{"formula": "IrSiS", "sg": "P21/c", "xc": "DFT-r2SCAN", "remark": "without LO-TO splitting", "ω_max(Γ) [cm⁻¹]": 526}
{"formula": "amorphous Si0.8Sc0.2O1.9–GaN interface", "xc": "r²SCAN with hybrid band edges", "remark": "a learned potential made the glass", "VBO (semiconductor − the insulator) [eV]": 1.74}
{"formula": "Ta3Ga2", "sg": "#127", "xc": "DFT-r2SCAN", "plasma frequency [eV]": 3.9, "root mean square electron velocity on the Fermi surface [×10⁶ m/s]": 0.57, "DOS at E_F summed over both spin channels [per eV per atom]": 0.29, "λ_ep": 0.22, "electron-phonon coupling parameter for transport": 0.23, "energy below which phonons contribute 50% of the transport coupling constant λ_tr [meV]": 14}
{"formula": "Ba2Bi2S5", "sg": "#12", "xc": "r²SCAN+rVV10", "rms displacement u_rms of Ba along [100] at T = 298 K [Å]": 0.114, "root mean square displacement (RMSD) of Ba along the crystallographic b axis at 298 K [Å]": 0.125, "rms vibrational amplitude of barium in the c direction at 298 K [Å]": 0.137, "rms displacement u_rms of Bi along [100] at T = 298 K [Å]": 0.112, "root mean square displacement (RMSD) of Bi along the crystallographic b axis at 298 K [Å]": 0.100, "rms vibrational amplitude of bismuth in the c direction at 298 K [Å]": 0.120}